First-principles data

[r²SCAN] Nb5 Ti4 (space group #164): DOS near EF (about ±0.2 eV) = 1.809 states/eV per atom
[r²SCAN] K1 O6 Pu1 Ti1 (space group #163): formation energy from the elements = -2.62 eV atom⁻¹
[G0W0 with spin-orbit coupling] Ge2 Si1 (space group #51): calculated energy gap = 0.82 eV
[HSE] Al1 Ge1 O3 (space group #162), F_O (remark: further charges may be stable): (+1/−1) thermodynamic transition level above the valence band edge = 3.40 eV, (+1/−1) thermodynamic transition level below the conduction band edge = 1.64 eV
[r²SCAN] Nd2 O4 Se1 Si1 (space group #57), calculated at 600 K: a-axis lattice thermal conductivity of a single 100 nm grain = 1.2 W/mK, grain-interior phonon thermal conductivity parallel to b at 100 nm grain size = 1.6 W/mK, single-grain lattice thermal conductivity κl (c axis, 100 nm grain) = 1.1 W/mK
[r²SCAN] Sr2SiS4 (space group P21/m), (10-1) surface, ending in Sr over S, from the bulk band edges: surface electron affinity χ = 1.27 eV
[GGA-PBEsol] SrNi2P2 (space group I4/mmm): formation energy from the elements = -0.86 eV atom⁻¹
[r²SCAN] SrRh2Zn (space group R-3m): formation energy from the elements = -0.34 eV atom⁻¹
[r2SCAN+rVV10] C12H15BrN2O2 (space group P21/m): shear modulus = 5.2 GPa, Young modulus = 13.9 GPa, Poisson's ratio ν = 0.33, density = 1.80 g/cm^3, K = 12.9 GPa, universal anisotropy index A^U = 5.0
[HSE] Cs2Hg3Hf2S8 (space group P-1): calculated smallest direct gap = 3.088 eV
[HSE] As4 Co1 F18 (space group #14): calculated energy gap = 5.30 eV
[r²SCAN] Zr6Sn2Si (space group P-62m): reflectance at a wavelength of 450 nm = 41 %, reflectance at a wavelength of 550 nm = 44 %, reflectance at a wavelength of 633 nm = 58 %, reflectance at a wavelength of 650 nm = 59 %
[r²SCAN] In1 Pt2 Sb1 Zr2 (space group #122): upper limit of the phonon spectrum = 223 cm^-1, mean phonon frequency = 147 cm^-1, θD (from mean phonon frequency) = 282 K, largest phonon band gap = 13 cm^-1, vibrational energy at 0 K = 27.4 meV/atom, gravimetric heat capacity at constant volume (298 K) = 0.177 kJ/(kg K)
[r2SCAN+rVV10] Sn0.46Ga0.35Zn0.19O1.635 glass (remark: a learned potential made the glass): k_min(300 K) in the Cahill-Pohl model = 1.0 W/mK, high-temperature minimum thermal conductivity (Cahill model) = 1.2 W/mK, vL = 5.48 km/s, shear sound velocity = 2.84 km/s
[HSE] Ca2 O4 V1 (space group #227) (remark: the magnetic order is undecided): highest magnetic moment on any atom = 0.75 μB, magnetization = 0.00 T
[r2SCAN + SOC] Br2 F10 Ge1 (space group #14), holes (remark: The holes are so heavy that they may hop rather than move in bands, which the calculation assumes): highest power factor normalised by the relaxation time at 300 K = 5.1 ×10¹⁰ W/(m K² s), highest power factor normalised by the relaxation time at 600 K = 4.3 ×10¹⁰ W/(m K² s), highest power factor normalised by the relaxation time at 900 K = 3.3 ×10¹⁰ W/(m K² s)
[r²SCAN] HfMo2 (space group Fd-3m): shear modulus = 71.1 GPa, Young modulus = 191 GPa, Poisson's ratio ν = 0.34, density = 11.4 g/cm^3, K = 205 GPa, universal anisotropy index A^U = 0.06 [measured: HfMo2 (phase not stated): density = 11.5 g/cm³ (approximate)]
[r²SCAN] O6 Sr1 Te1 V1 (space group #149): total magnetic moment per atom = 0.00 μ_B/atom
[HSE] N2 P1 U2 (space group #164): calculated energy gap = 0.00 eV
[r2SCAN+SOC] C6 Ge5 W1 (space group #21), pressure: 6 GPa: DOS near EF (about ±0.4 eV) = 0.306 states/eV per atom
[GFN1-xTB (tight binding)] C8 Pb1 Si7 (space group #115) (remark: doubtful): hole effective mass (harmonic mean over directions) = 1.195 mₑ
[r²SCAN] Ba1 Fe1 Ga2 Zn1 (space group #123): mean atoms-in-molecules (AIM) basin volume for Ba = 26.2 Å3, mean atoms-in-molecules (AIM) basin volume for Fe = 15.5 Å3, mean atoms-in-molecules (AIM) basin volume for Zn = 20.8 Å3, mean atoms-in-molecules (AIM) basin volume for Ga = 22.8 Å3
[r²SCAN] Th6Cd23 (space group Fm-3m): ⟨q_Bader⟩(Th) = 1.15 e, ⟨q_Bader⟩(Cd) = -0.30 e
[r²SCAN] I4 In1 Li2 Na1 (space group #10): CBM effective mass = 0.40 mₑ